Computed values

Within r²SCAN, TaBe3 (space group R-3m) is found to have a bandgap calculated with spin–orbit coupling (SOC) of 0.00 eV. Pt2CuAl (space group I4/mmm) was studied in r²SCAN, where its bandgap calculated with spin–orbit coupling (SOC) equals 0.00 eV. Within r²SCAN, Hf5Zn3 (space group P4/mmm) is found to have a bandgap calculated with spin–orbit coupling (SOC) of 0.00 eV. In experiments on Nb1 Te4 (P4/mcc), the band gap is 0 eV (metallic, no gap). Within HSE06, Nb1 Te4 (space group #124) is found to have a bandgap calculated with spin–orbit coupling (SOC) of 0.00 eV.